Calculated properties

iron palladium antimonide (Fe2Pd9Sb) [#123]
functional: r2SCAN
g(EF): 0.56 per eV per atom

C2H7BaO8P [P21/c]
functional: r2SCAN+rVV10 shifted to the HSE06 gap
threshold energy for direct absorption of 1 per micrometer: 6.90 eV
theoretical onset–gap separation (E_onset − E_gap): 0.10 eV
threshold energy for direct absorption of 10 per micrometer: 6.92 eV
direct contribution to the absorption coefficient at 589 nm: 0.00 per μm
ideal solar cell efficiency for a 0.5 μm thick absorber with direct absorption only: 0.0 %

Eu2P3N7 [P-421m]
functional: r2SCAN
theoretical band gap of the insulating spin channel: 4.22 eV

TiZn2 intermetallic [#164], lattice parameters set to ScZn2 values
functional: HSE06
average DOS within approximately ±0.2 eV of the Fermi level: 0.482 states/eV per atom

Gd4PdGa12 [Im-3m]
functional: r2SCAN
net magnetization: 0.0 Bohr magnetons per atom

CaAlSiO4(OH) [#19]
functional: r2SCAN
square root of the a-axis mean-square displacement of O at 298 K: 0.070 Å
√⟨u_b²⟩ of O at 298 K: 0.070 Å
u_rms of O along c at 298 K: 0.068 Å

Nb2CrPt9 intermetallic [#123]
functional: r2SCAN
bulk modulus B: 249 GPa

BaGa2GeO6 [#15]
functional: r2SCAN
remark: has imaginary modes
high-frequency relative permittivity: 3.17
index of refraction: 1.78
optical birefringence: 0.107
below-bandgap Fresnel reflectance: 0.079
high-frequency polarizability α∞: 15.3 Å³ per formula unit
highest polar longitudinal optical phonon frequency: 917 cm-1